First-principles data

When P63mc BeO(10-10)/I41/amd Mo2N(100) is calculated with r²SCAN+rVV10 (remark: this method missed its lab check), the bulk static ε_zz of the film material (z along the film normal) is 6.71 and the bulk high-frequency dielectric constant of the film material along the film normal is 2.95.